SevenNet-l3i5 (machine-learned potential) gives Al<sub>8</sub>Cu<sub>2</sub>NiTi [#89] a unit cell volume of 186.4 Å³, a number of formula units Z of 1 and a volume per atom of 15.53 Å³. HSE06 gives TaTl<sub>2</sub>AgO<sub>4</sub> [#8] a unit cell volume of 316.3 Å³, a number of atoms in the cell of 16 and a volume per atom of 19.77 Å³. PBEsol predicts that RuCoNi [I4mm] has a unit cell volume (Z = 2) of 68.16 Å³ and a volume per atom of 11.36 Å³. r2SCAN gives PtAg<sub>3</sub> [#221] a unit cell volume (4 atoms) of 66.68 Å³.